Computed values

- wurtzite aluminum phosphide (space group #186), -1.5% (0001) biaxial strain: LDA ε(0) 10.5 [experiment: unstrained AlP (F-43m): static permittivity = 9.8 (300 K)]
- rhombohedral KAl₃(SO₄)₂(OH)₆ (space group #166): r²SCAN ε(0) 5.6
- monoclinic Mg₅Si₂O₈F₂ (space group #14): r²SCAN ε(0) 6.6
- monoclinic Ba₂BiTaO₆: r²SCAN ε(0) 107.0